Calculated properties

1. intermetallic ScAgAl2 in P4/mmm, #123: r2SCAN unscreened intraband plasma energy 5.80 eV, lowest plasmon frequency 14.23 eV, plasmonic figure of merit −ε′/ε″ at 633 nm 0.09, absorptance averaged over the solar spectrum in the opaque limit 38 %, daylight transmittance of a 10 nm film 26 %, width of the hyperbolic frequency range 0.00 eV
2. strontium palladium copper germanide (Sr2Pd6CuGe) in C2/m, #12: r2SCAN unscreened intraband plasma energy 3.73 eV, minimum principal-axis bare plasma energy ħω_p,min 3.39 eV, lowest plasmon frequency 9.02 eV, plasmonic figure of merit −ε′/ε″ at 633 nm 0.03, absorptance averaged over the solar spectrum in the opaque limit 46 %, daylight transmittance of a 10 nm film 24 %
3. intermetallic V2MoCr in P4/mmm, #123: r2SCAN unscreened intraband plasma energy 5.55 eV, minimum principal-axis bare plasma energy ħω_p,min 4.04 eV, lowest plasmon frequency 11.06 eV, absorptance averaged over the solar spectrum in the opaque limit 37 %, daylight transmittance of a 10 nm film 11 %, width of the hyperbolic frequency range 0.00 eV
4. intermetallic Mo2RhPd in P4/mmm, #123: r2SCAN unscreened intraband plasma energy 6.26 eV, minimum principal-axis bare plasma energy ħω_p,min 5.04 eV, lowest plasmon frequency 9.96 eV, plasmonic figure of merit −ε′/ε″ at 633 nm 0.19, absorptance averaged over the solar spectrum in the opaque limit 31 %, daylight transmittance of a 10 nm film 10 %